First-principles data

Q: What does r2SCAN+rVV10 give for barium gold arsenide (BaAu4As2) in C2/m?
A: The nearest-neighbour bond length d(Au–As) is 2.45 Å and the nearest-neighbour bond length d(Ba–As) is 3.35 Å.

Q: What does r2SCAN+rVV10 give for rubidium copper gold chloride (RbCuAuCl6) in P1?
A: The nearest-neighbour bond length d(Cu–Cl) is 2.19 Å, the nearest-neighbour bond length d(Au–Cl) is 2.27 Å and the nearest-neighbour bond length d(Rb–Cl) is 3.26 Å.

Q: What does r2SCAN give for europium copper phosphide (EuCu6P2) in P4/mmm?
A: The nearest-neighbour bond length d(Cu–P) is 2.28 Å, the shortest Cu–Cu distance is 2.51 Å and the nearest-neighbour bond length d(Eu–P) is 3.15 Å.

Task: estimate the r2SCAN+U result for CaCu3Mn3RuO12 in R-3.
Answer: nearest-neighbour bond length d(Mn–O) 1.92 Å, nearest-neighbour bond length d(Cu–O) 1.95 Å, nearest-neighbour bond length d(Ru–O) 1.95 Å and nearest-neighbour bond length d(Ca–O) 2.57 Å

Q: What does r2SCAN give for calcium europium copper arsenide (CaEuCu2As2) in P-3m1?
A: The nearest-neighbour bond length d(Cu–As) is 2.41 Å, the nearest-neighbour bond length d(Ca–As) is 3.12 Å and the nearest-neighbour bond length d(Eu–Cu) is 3.18 Å.

Q: What does r2SCAN+rVV10 give for C16H20ClNO2 in P-1?
A: The nearest-neighbour bond length d(H–N) is 1.06 Å, the nearest-neighbour bond length d(C–H) is 1.08 Å, the shortest C–C distance is 1.37 Å, the nearest-neighbour bond length d(C–O) is 1.37 Å and the nearest-neighbour bond length d(H–Cl) is 1.92 Å.

Q: What does r2SCAN give for La4N3F in Cmmm?
A: The nearest-neighbour bond length d(La–N) is 2.56 Å and the nearest-neighbour bond length d(La–F) is 2.68 Å.

Task: estimate the r2SCAN result for strontium iridium palladium germanide (SrIrPdGe2) in P4/nmm.
Answer: nearest-neighbour bond length d(Ir–Ge) 2.44 Å, nearest-neighbour bond length d(Pd–Ge) 2.55 Å and nearest-neighbour bond length d(Sr–Ge) 3.29 Å